A (111)-oriented surface of barium copper oxide Ba2Cu2O3 (#12) (top layer O, then Cu) was studied in r2SCAN, where its surface energy equals 0.39 J/m².
Within the study of adsorption in HSE06 (starting from r2SCAN+rVV10's structures), the (11-20) surface of Mg4HgSe5 (P3m1) is found to have an adsorption energy of CO by HSE06 of -0.38 eV.
the barium silver copper fluoride BaAg2CuF8 (#82) was studied in r2SCAN, where its volume equals 13.9 Å³ per atom.
Fe replacing Mo in MoS3Se5W3 (#6) (site fraction 1/4) was studied in r2SCAN+rVV10, where its net spin moment of the cell equals 2 μB and its largest spin moment on one atom equals 1.802 μB.
Mg3PtAu (Fmmm) was studied in r2SCAN, where its electrons per atom (filled shells, Pt 5d) equals 9.5, its band centre from the Fermi level (filled shells, Pt 5d) equals -3.54 eV, its electrons per atom (filled shells, Au 5d) equals 9.8 and its band centre from the Fermi level (filled shells, Au 5d) equals -5.13 eV.
Within r2SCAN, a neutral Ba monovacancy in barium tantalum nitride Ba2TaN3 (#15) (Wyckoff position 8f (0.25, 0.2, 0.86), in the Ba-rich limit) is found to have a unrelaxed formation energy of 6.69 eV and a change of net moment of 2 μB.
Within r2SCAN, Ag4Ga intermetallic (#43) is found to have a nearest neighbours (Ag–Ga) of 2.71 Å.
Within r2SCAN with HSE06 band edges, largely disordered Ni3Hf on amorphous Al2O3 (remark: a learned potential made the glass; doubtful) is found to have a hole barrier of 4.309 eV.